Simulation summary

BaCd (Pm-3m) by r²SCAN => Ba 5p PDOS per atom integrated over occupied states 6.0, barium 5p band centre (filled states only, Fermi level at zero) -14.25 eV, Cd 4d PDOS per atom integrated over occupied states 10, cadmium 4d band centre (filled states only, Fermi level at zero) -8.93 eV
orthorhombic Ca₃Au₂Bi₃ (Cmcm, No. 63) by r2SCAN+rVV10 => Au 5d PDOS per atom integrated over occupied states 9.8, gold 5d band centre (filled states only, Fermi level at zero) -4.84 eV, Bi 6s PDOS per atom integrated over occupied states 1.9, bismuth 6s band centre (filled states only, Fermi level at zero) -11.16 eV, Bi 6p PDOS per atom integrated over occupied states 4.3, bismuth 6p band centre (filled states only, Fermi level at zero) -2.62 eV
tetragonal La₂Rh₄Sn₃As (P4̄m2, No. 115) by r²SCAN => La 5d PDOS per atom integrated over occupied states 2.0, lanthanum 5d band centre (filled states only, Fermi level at zero) -2.49 eV, La 4f PDOS per atom integrated over occupied states 0.2, lanthanum 4f band centre (filled states only, Fermi level at zero) -1.72 eV, Rh 4d PDOS per atom integrated over occupied states 8.4, rhodium 4d band centre (filled states only, Fermi level at zero) -2.54 eV
triclinic C₂₆H₃₂Cd₂N₆O₁₂ (P1̄, No. 2) by r2SCAN+rVV10 => C 2p PDOS per atom integrated over occupied states 2.7, occupied C 2p band centre relative to the VBM -4.47 eV, O 2p PDOS per atom integrated over occupied states 4.9, occupied O 2p band centre relative to the VBM -3.06 eV
monoclinic TlAgHfSe₃ (P2₁/m, No. 11) by r2SCAN+rVV10 => Tl 6s PDOS per atom integrated over occupied states 1.9, occupied Tl 6s band centre relative to the VBM -4.77 eV, Tl 6p PDOS per atom integrated over occupied states 1.0, Ag 4d PDOS per atom integrated over occupied states 9.8, occupied Ag 4d band centre relative to the VBM -4.31 eV, Hf 5d PDOS per atom integrated over occupied states 2.7
tetragonal KPaO₂Se (P4mm, No. 99) by r²SCAN => O 2p PDOS per atom integrated over occupied states 4.6, occupied O 2p band centre relative to the VBM -3.21 eV, Se 4p PDOS per atom integrated over occupied states 4.7, occupied Se 4p band centre relative to the VBM -0.90 eV
monoclinic C₄H₁₄N₂O₁₀Te₂V₂ (P2₁/c, No. 14) by r2SCAN+U+rVV10 => Te 5p PDOS per atom integrated over occupied states 1.8, occupied Te 5p band centre relative to the VBM -4.11 eV
Ce2NiGa10 (I4/mmm) by r²SCAN => Ce 5d PDOS per atom integrated over occupied states 2.1, cerium 5d band centre (filled states only, Fermi level at zero) -2.95 eV, Ce 4f PDOS per atom integrated over occupied states 1.2, cerium 4f band centre (filled states only, Fermi level at zero) -0.52 eV, Ni 3d PDOS per atom integrated over occupied states 8.9, nickel 3d band centre (filled states only, Fermi level at zero) -2.27 eV
monoclinic La₃Ni₂In₄ (C2/m, No. 12) by r²SCAN => In 5s PDOS per atom integrated over occupied states 1.1, indium 5s band centre (filled states only, Fermi level at zero) -5.58 eV, In 5p PDOS per atom integrated over occupied states 2.1, indium 5p band centre (filled states only, Fermi level at zero) -1.89 eV
orthorhombic CaLaAl₂ (Amm2, No. 38) by r²SCAN => La 5d PDOS per atom integrated over occupied states 2.2, lanthanum 5d band centre (filled states only, Fermi level at zero) -1.28 eV, La 4f PDOS per atom integrated over occupied states 0.1, lanthanum 4f band centre (filled states only, Fermi level at zero) -0.86 eV, Al 3p PDOS per atom integrated over occupied states 2.5, aluminum 3p band centre (filled states only, Fermi level at zero) -1.41 eV
monoclinic Ba₆ZnIn₃ (P2₁/m, No. 11) by r²SCAN => In 5p PDOS per atom integrated over occupied states 3.0, indium 5p band centre (filled states only, Fermi level at zero) -1.04 eV
tetragonal CuAu₆Al (I4/mmm, No. 139) by r²SCAN => Cu 3d PDOS per atom integrated over occupied states 9.8, copper 3d band centre (filled states only, Fermi level at zero) -2.84 eV, Au 5d PDOS per atom integrated over occupied states 9.7, gold 5d band centre (filled states only, Fermi level at zero) -4.73 eV, Al 3p PDOS per atom integrated over occupied states 2.6, aluminum 3p band centre (filled states only, Fermi level at zero) -4.73 eV
monoclinic FeZrBr₆ (C2/c, No. 15) by r2SCAN+U+rVV10 => Fe 3d PDOS per atom integrated over occupied states 6.2, occupied Fe 3d band centre relative to the VBM -3.56 eV, Zr 4d PDOS per atom integrated over occupied states 2.5, Br 4p PDOS per atom integrated over occupied states 5.4, occupied Br 4p band centre relative to the VBM -2.02 eV
tetragonal LaMgPdGe₂ (I4̄m2, No. 119) by r²SCAN => La 5d PDOS per atom integrated over occupied states 2.2, lanthanum 5d band centre (filled states only, Fermi level at zero) -2.43 eV, La 4f PDOS per atom integrated over occupied states 0.2, lanthanum 4f band centre (filled states only, Fermi level at zero) -1.80 eV, Pd 4d PDOS per atom integrated over occupied states 9.3, palladium 4d band centre (filled states only, Fermi level at zero) -3.27 eV
hexagonal Mg₄Pt₂GeSi (P6̄m2, No. 187) by r²SCAN => Si 3p PDOS per atom integrated over occupied states 3.6, silicon 3p band centre (filled states only, Fermi level at zero) -4.08 eV
rhombohedral SrPuBr₆ (R3̄, No. 148) by r2SCAN+U => Pu 6d PDOS per atom integrated over occupied states 2.3, Pu 5f PDOS per atom integrated over occupied states 4.9, occupied Pu 5f band centre relative to the VBM -1.79 eV, Br 4p PDOS per atom integrated over occupied states 5.4, occupied Br 4p band centre relative to the VBM -1.21 eV
tetragonal BaLaFe₂O₆ (P4/mmm, No. 123) by r2SCAN+U => Ba 5p PDOS per atom integrated over occupied states 5.9, barium 5p band centre (filled states only, Fermi level at zero) -11.25 eV, La 5d PDOS per atom integrated over occupied states 1.1, lanthanum 5d band centre (filled states only, Fermi level at zero) -3.42 eV, La 4f PDOS per atom integrated over occupied states 0.2, lanthanum 4f band centre (filled states only, Fermi level at zero) -2.46 eV
tetragonal Ba₂In₄GaGe₃ (P4̄m2, No. 115) by r²SCAN => Ga 4s PDOS per atom integrated over occupied states 1.3, gallium 4s band centre (filled states only, Fermi level at zero) -5.96 eV, Ga 4p PDOS per atom integrated over occupied states 2.3, gallium 4p band centre (filled states only, Fermi level at zero) -2.79 eV, Ge 4s PDOS per atom integrated over occupied states 1.4, germanium 4s band centre (filled states only, Fermi level at zero) -8.54 eV
MgCrP2O7 (C2) by r2SCAN+U => Cr 3d PDOS per atom integrated over occupied states 4.4, occupied Cr 3d band centre relative to the VBM -1.35 eV, P 3p PDOS per atom integrated over occupied states 0.9, occupied P 3p band centre relative to the VBM -7.35 eV, O 2p PDOS per atom integrated over occupied states 4.9, occupied O 2p band centre relative to the VBM -5.17 eV
monoclinic Pb₅MgTi₂Nb₂O₁₅ (Cm, No. 8) by r²SCAN => Nb 4d PDOS per atom integrated over occupied states 2.5, occupied Nb 4d band centre relative to the VBM -4.10 eV, O 2p PDOS per atom integrated over occupied states 4.9, occupied O 2p band centre relative to the VBM -2.61 eV
trigonal CsPtIO₆ (P312, No. 149) by r²SCAN => Cs 5p PDOS per atom integrated over occupied states 6.0, occupied Cs 5p band centre relative to the VBM -6.29 eV, Pt 5d PDOS per atom integrated over occupied states 7.6, occupied Pt 5d band centre relative to the VBM -3.40 eV, I 5p PDOS per atom integrated over occupied states 1.5, occupied I 5p band centre relative to the VBM -6.67 eV
dufrénoysite (Pb₂As₂S₅) by r²SCAN => S 3p PDOS per atom integrated over occupied states 4.5, occupied S 3p band centre relative to the VBM -2.33 eV
trigonal Ni₂ZnAl₂ (P3̄m1, No. 164) by r²SCAN => Ni 3d PDOS per atom integrated over occupied states 9.0, nickel 3d band centre (filled states only, Fermi level at zero) -2.01 eV, Zn 3d PDOS per atom integrated over occupied states 9.9, zinc 3d band centre (filled states only, Fermi level at zero) -7.26 eV, Al 3p PDOS per atom integrated over occupied states 2.5, aluminum 3p band centre (filled states only, Fermi level at zero) -3.47 eV
Sr2BiAlSe5 (Cmc21) by r2SCAN+rVV10 => Bi 6s PDOS per atom integrated over occupied states 2.0, occupied Bi 6s band centre relative to the VBM -9.96 eV, Bi 6p PDOS per atom integrated over occupied states 2.3, Al 3p PDOS per atom integrated over occupied states 1.7, Se 4p PDOS per atom integrated over occupied states 4.9, occupied Se 4p band centre relative to the VBM -1.98 eV
orthorhombic Y₂Ni₈P (Amm2, No. 38) by r²SCAN => Y 4d PDOS per atom integrated over occupied states 2.3, yttrium 4d band centre (filled states only, Fermi level at zero) -2.84 eV, Ni 3d PDOS per atom integrated over occupied states 8.9, nickel 3d band centre (filled states only, Fermi level at zero) -2.02 eV, P 3p PDOS per atom integrated over occupied states 3.8, phosphorus 3p band centre (filled states only, Fermi level at zero) -5.10 eV
rhombohedral ThB₂C (R3̄m, No. 166) by r²SCAN => C 2p PDOS per atom integrated over occupied states 3.2, carbon 2p band centre (filled states only, Fermi level at zero) -5.09 eV
Cd2P3I (C2/c) by r²SCAN => Cd 4d PDOS per atom integrated over occupied states 10, occupied Cd 4d band centre relative to the VBM -8.57 eV, P 3p PDOS per atom integrated over occupied states 3.8, I 5p PDOS per atom integrated over occupied states 5.6, occupied I 5p band centre relative to the VBM -2.59 eV
Ba3Mg2Zn4 (C2/m) by r²SCAN => Ba 5p PDOS per atom integrated over occupied states 6.0, barium 5p band centre (filled states only, Fermi level at zero) -14.11 eV, Zn 3d PDOS per atom integrated over occupied states 10, zinc 3d band centre (filled states only, Fermi level at zero) -7.32 eV
tetragonal ZrRu₂P₂ (I4/mmm, No. 139) by r²SCAN => Zr 4d PDOS per atom integrated over occupied states 3.0, zirconium 4d band centre (filled states only, Fermi level at zero) -3.03 eV, Ru 4d PDOS per atom integrated over occupied states 7.5, ruthenium 4d band centre (filled states only, Fermi level at zero) -3.47 eV, P 3p PDOS per atom integrated over occupied states 3.4, phosphorus 3p band centre (filled states only, Fermi level at zero) -6.03 eV
AuCu3-type LuGa₃ by r²SCAN => Lu 5d PDOS per atom integrated over occupied states 2.6, lutetium 5d band centre (filled states only, Fermi level at zero) -2.99 eV, Lu 4f PDOS per atom integrated over occupied states 14, lutetium 4f band centre (filled states only, Fermi level at zero) -4.85 eV, Ga 4s PDOS per atom integrated over occupied states 1.0, gallium 4s band centre (filled states only, Fermi level at zero) -6.29 eV
monoclinic gadolinium oxyorthosilicate (C2/c, No. 15) by r²SCAN => Gd 5d PDOS per atom integrated over occupied states 1.1, occupied Gd 5d band centre relative to the VBM -2.41 eV, Gd 4f PDOS per atom integrated over occupied states 7.1, occupied Gd 4f band centre relative to the VBM -2.02 eV, Si 3p PDOS per atom integrated over occupied states 0.9, occupied Si 3p band centre relative to the VBM -3.86 eV
orthorhombic thallium cadmium sulfate (P2₁2₁2₁, No. 19) by r²SCAN => Tl 6s PDOS per atom integrated over occupied states 2.0, occupied Tl 6s band centre relative to the VBM -1.91 eV, Tl 6p PDOS per atom integrated over occupied states 0.5, occupied Tl 6p band centre relative to the VBM -3.55 eV, Cd 4d PDOS per atom integrated over occupied states 10, occupied Cd 4d band centre relative to the VBM -5.97 eV